Crystal; Space group; Case; Method; Remark; Result
Zn2GeSiN4; P21; N vacancy, site 2a at 0.44 0.87 0.39; r2SCAN with HSE06 band edges; further charges may be stable; "number of unpaired spins in charge state +3 0.00; number of unpaired spins in charge state +1 0.00; number of unpaired spins in charge state 0 1; number of unpaired spins in charge state -1 0.00"
Al1 In3 N4; Cm, #8; C-for-N substitution, site 2a: 0.2 0 0.22; r2SCAN with HSE06 band edges; further charges may be stable; "number of unpaired spins in charge state +3 0.00; number of unpaired spins in charge state +2 1"
Ag2Ga2TeS3; C2; Te vacancy; r2SCAN with HSE06 band edges; -; "number of unpaired spins in charge state +2 0.00; number of unpaired spins in charge state 0 0.00; number of unpaired spins in charge state -1 1; number of unpaired spins in charge state -2 0.00"
SrAs2O6; P-31m; Ni on As's site; r2SCAN with HSE06 band edges; -; "number of unpaired spins in charge state +1 2; number of unpaired spins in charge state 0 1; number of unpaired spins in charge state -1 0.00; number of unpaired spins in charge state -2 1; number of unpaired spins in charge state -3 2"